Computed values

## monoclinic BiSbSeTe2 in Pm, No. 6, 2D slab, N = 2 layers
PBE+D3(BJ) results
cleaving energy: 0.48 J m⁻²

## TaSSe in P63mc, sheet, 2 layers
PBE+D3(BJ) results
cleaving energy: 0.61 J m⁻²

## monoclinic PS3Zn in C2/m, No. 12, 2D slab, N = 2 layers
r²SCAN+D3(BJ) results
cleaving energy: 0.31 J m⁻²

## In6Se5S in Cm, sheet, 2 layers
PBE+D3(BJ) results
cleaving energy: 0.30 J m⁻²

## orthorhombic Sb2Se3 in Pnma, No. 62, 2D slab, 1-layer slab
PET-MAD-S 1.6+D3(BJ) (machine-learned potential) results
cleaving energy: 0.44 J m⁻²

## monoclinic BiSb5Se3Te6 in Cm, No. 8, 2D slab, N = 2 layers
PBE+D3(BJ) results
cleaving energy: 0.44 J m⁻²

## hexagonal MoSSe in P6_3mc, No. 186, 2D slab, N = 2 layers
PET-OMAD-S+D3(BJ) (machine-learned potential) results
cleaving energy: 0.94 J m⁻²

## AgCdSb3 in I4mm, sheet, 2 layers
DFT (LDA) results
cleaving energy: 0.50 J m⁻²

## trigonal SSeSn in P3m1, No. 156, 2D slab, N = 3 layers
MACE-MPA-0+D3(BJ) (machine-learned potential) results
cleaving energy: 0.40 J m⁻²

## monoclinic Bi3SbSe3Te3 in Cm, No. 8, 2D slab, 1-layer slab
PBE+D3(BJ) results
cleaving energy: 0.42 J m⁻²

## WMoTe4 in Cm, sheet, 2 layers
PBE+D3(BJ) results
cleaving energy: 0.60 J m⁻²

## orthorhombic CdO4Sn3 in Amm2, No. 38, 2D slab, 1-layer slab
DFT (LDA) results
cleaving energy: 0.55 J m⁻²

## HfPtSe4 in C2/m, sheet, 1 layer
PET-MAD-S 1.6+D3(BJ) (machine-learned potential) results
cleaving energy: 0.37 J m⁻²

## trigonal BeCl2 in P-3m1, No. 164, 2D slab, N = 3 layers
r²SCAN+D3(BJ) results
cleaving energy: 0.24 J m⁻²

## monoclinic Cl3Ga4N3 in Cm, No. 8, 2D slab, 1-layer slab
MACE-MPA-0+D3(BJ) (machine-learned potential) results
cleaving energy: 0.33 J m⁻²

## trigonal ClCuPSb in P3m1, No. 156, 2D slab, 1-layer slab
DFT (LDA) results
cleaving energy: 0.38 J m⁻²